formula, space group, case, theory, remark, result, observed
Pt3Sc2, "Fdd2, no. 43", -, r2SCAN, -, electric field gradient (EFG) V_zz at scandium nuclei -1.41 ×10²¹ V/m²; asymmetry parameter of the electric field gradient at Sc 0.48; unsigned quadrupole coupling constant (QCC) of Sc 7.52 MHz; frequency of the uppermost Sc NQR line 1.57 MHz, -
B1 NaBr, -, "[110], [001] shear strain component = +2.25%", r2SCAN, -, calculated direct band gap 4.934 eV, "unstrained NaBr (rock-salt, Fm-3m): band gap 7.5 eV (approximate)"
amorphous As34S34Se32, -, -, r²SCAN+rVV10, a learned potential made the glass, harmonic heat capacity at 100 K 0.253 J/g·K; harmonic heat capacity at 150 K 0.311 J/g·K; harmonic heat capacity at 200 K 0.344 J/g·K; harmonic heat capacity at 250 K 0.363 J/g·K; harmonic heat capacity at 300 K 0.374 J/g·K; harmonic heat capacity at 400 K 0.387 J/g·K, -
Ti3Sm3O8Se2, "P21/m, no. 11", -, r²SCAN+U, -, Bader volume averaged over Sm sites 16.0 Å³; Bader volume averaged over Ti sites 7.6 Å³; Bader volume averaged over O sites 13.2 Å³; Bader volume averaged over Se sites 31.3 Å³, -
Cs2BaPaSe4, P2/m, -, r²SCAN+rVV10, -, energy above the convex hull 0.0 meV/atom; cohesive energy (E_coh) 4.50 eV per atom; ρ 5.36 g/cm³; formation energy with SOC -1.817 eV per atom, -
Pt2CoLa8, "C2/m, no. 12", -, r2SCAN, -, product of resistivity and electron mean free path along the least favourable axis 37.5 ×10⁻¹⁶ Ω m²; spin polarization of the current 17 %, -
Al4RuCaSi2, "P4/mmm, no. 123", -, r2SCAN, -, plasma frequency ω_p 3.87 eV; Fermi velocity v_F (rms) 6.27 ×10⁵ m/s; ρ_0λ product 21.7 ×10⁻¹⁶ Ω m²; plasma frequency along the direction where it is lowest 3.84 eV; maximum plasma energy ħω_p 3.88 eV; product of resistivity and electron mean free path along the most favourable axis 21.6 ×10⁻¹⁶ Ω m², -
GaWMn2, "Fm-3m, no. 225", -, r2SCAN, -, shear modulus G 62 GPa; Young's modulus of elasticity 163 GPa, -
RuNiFeNb, "Pmmm, no. 47", -, r2SCAN, -, B_0 218 GPa, -
NaUO2(BO3), Pbcm, -, r2SCAN, -, high-frequency dielectric constant ε_∞ 3.39; refractive index (RI) 1.84; birefringence Δn 0.275; optical reflectivity at photon energies below E_g 0.088; high-frequency polarizability α_∞ 11.3 Å³ per formula unit; highest infrared-active longitudinal optical mode frequency 1408 cm⁻¹, -
CaLiN4, "P4/mmm, no. 123", -, r2SCAN, -, calculated E_gap 0.0 eV, -
CuAu-ordered CuInS2, P-4m2, N on S's site, r²SCAN with HSE06 band edges, -, no. of unpaired electrons for defect charge 0 1; no. of unpaired electrons for defect charge -1 0.00, -
TiTaC2, R-3m, -, r2SCAN, -, net spin moment 0.0 Bohr magnetons per atom, -
InCa2LiO4, "P2/m, no. 10", -, r2SCAN, -, energy above the convex hull 57 meV/atom; cohesive energy (E_coh) 4.97 eV per atom; ρ 4.50 g/cm³, -
Ca2MgNi9, R-3m, -, r2SCAN, -, cell volume per atom 14 Å³/atom, -
LaPdPtGe2, F222, F222 order, MACE-MPA-0 (machine-learned potential), -, Hill shear modulus 29.79 GPa; Young's modulus E in the Hill approximation 81.00 GPa; frequency of the highest optical mode at Γ in the computed cell 188.4 cm⁻¹; Poisson's ratio (Voigt–Reuss–Hill average) 0.360; aggregate compressional wave velocity V_P 3.711 km s⁻¹; v_t (polycrystal) 1.737 km s⁻¹, -
GaZnCu4TiSc, "P4/mmm, no. 123", -, r2SCAN, -, product of resistivity and electron mean free path along the least favourable axis 14.9 ×10⁻¹⁶ Ω m², -
amorphous Sb26Se74, -, -, r²SCAN+rVV10, -, mass density 4.96 g/cm³, -
AgCu6Pt, "P4/mmm, no. 123", -, r2SCAN, -, reflectance at 450 nm 57 %; reflectance at 550 nm 65 %; reflectance at 633 nm 70 %; reflectance at 650 nm 71 %, -
Sn2TeBr2, "R-3m, no. 166", -, rev-vdW-DF2, -, formation energy per atom -0.6 eV per atom, -
NbDyO4, "I41/a, no. 88", Nb-site vanadium, r²SCAN with HSE06 band edges, further charges may be stable, reorganisation energy λ for hole capture by a centre of charge -1 1.08 eV; avg. phonon energy (h⁺ capture at q = -1) 75 meV; PL band width W(300 K) for hole capture by the -1 state 0.71 eV, -
ZrZnO3, "R-3c, no. 167", -, r2SCAN, -, cell volume per atom 12 Å³/atom, -
SrV2O6, C2/m, -, HSE06, -, calculated direct band gap 4.574 eV, -
La8GeSe4S3, "R-3m, no. 166", -, r²SCAN+rVV10, -, formation energy per atom -2.2 eV per atom, -